Calculations on B3 Nb1 O13 Ti3 (space group R3) with r2SCAN yield a maximum thickness-mode coupling k_t² for longitudinal bulk acoustic waves of 1.7 %, a maximum longitudinal piezoelectric strain coefficient of 3.0 pC/N, a maximum longitudinal piezoelectric stress coefficient of 0.92 C/m2, a highest e31,f of a substrate-clamped film of 0.67 C/m2, a maximum longitudinal piezoelectric voltage coefficient of 20.8 mV m/N and a (e31,f²/ε)_max of 2.5 GPa.